Computed values

With r2SCAN, we obtain for Pd(BF$_{4}$)F in No. 85 a hole effective mass along [001] of 0.38 m_0.
Calculations on RbKSiSe$_{3}$ in No. 12 with r2SCAN+rVV10 yield a hole mass along the b-axis of 1.4 m_0, an effective mass of holes at 4° to the ab-plane normal of 1.6 m_0 and a hole band mass in a direction inclined at 4° to [100] of 3.0 m_0.
With r2SCAN+U+rVV10, we obtain for Tl$_{2}$MnF$_{5}$·H$_{2}$O in No. 63 a hole effective mass along [001] of 0.97 m_0.
Calculations on RbRhF$_{5}$ in No. 74 with r2SCAN yield a hole effective mass along the a axis of 2.8 m_0 and a hole mass along the b-axis of 11 m_0.
With r2SCAN+rVV10, we obtain for Fr$_{2}$TaOCl$_{5}$ in No. 107 a hole effective mass in the ab plane of 3.0 m_0 and a hole effective mass along [001] of 4.5 m_0.
With r2SCAN+rVV10, we obtain for RbTlPdBr4 in #47 a hole effective mass along the a axis of 1.6 m_0, a hole mass along the b-axis of 2.3 m_0 and a hole effective mass along [001] of 3.2 m_0.
Calculations on C10H13NO in P1 with r2SCAN+rVV10 yield a m$_{h}$* along [111] of 4.3 m_0, a hole band mass in a direction inclined at 4° to [100] of 8.5 m_0 and a hole effective mass along a direction 4° from [01$\bar{1}$] of 23 m_0.
Calculations on Tl$_{2}$HoErSe$_{4}$ in No. 10 with r2SCAN+rVV10 yield a m$_{h}$* (⊥ ab plane) of 0.16 m_0, a hole effective mass along the a axis of 0.46 m_0 and a hole mass along the b-axis of 0.46 m_0.